{"formula": "rhombohedral Sr₂AgAs", "sg": "R3̄m", "xc": "LAK", "theoretical minimum direct energy gap [eV]": 1.035}
{"formula": "HfSnPt2S8", "sg": "P2/m", "case": "-1% biaxial strain in the (001) plane", "xc": "r2SCAN+rVV10", "remark": "doubtful: the gap is so narrow that the bands may be crossed or inverted", "theoretical minimum direct energy gap [eV]": 1.167}
{"formula": "tetragonal YBiO₂F₂", "sg": "P4̄m2", "xc": "PBEsol", "theoretical minimum direct energy gap [eV]": 3.139}
{"formula": "orthorhombic Ca₂CO₄", "sg": "Pnma", "case": "cell parameters taken from Ca₂SiO₄", "xc": "mBEEF", "theoretical minimum direct energy gap [eV]": 4.046}
{"formula": "monoclinic Be₂Si₂BiSb₃", "sg": "C2", "xc": "rev-vdW-DF2", "theoretical minimum direct energy gap [eV]": 0.750}
{"formula": "monoclinic Pb₇SnS₆Se₂", "sg": "C2/m", "xc": "GW (G₀W₀@r2SCAN)", "theoretical minimum direct energy gap [eV]": 0.518}
{"formula": "BaAl2O4", "sg": "P6322", "case": "+2.4% biaxial strain in the (0001) plane", "xc": "PBE0", "theoretical minimum direct energy gap [eV]": 6.252, "measured": "unstrained BaAl2O4 (P63): band gap 5.8 eV (approximate)"}
{"formula": "hexagonal WMo₂Se₆", "sg": "P6̄m2", "xc": "HSE06+D3", "theoretical minimum direct energy gap [eV]": 1.818, "mh* (harmonic average over directions) [m0]": 1.067}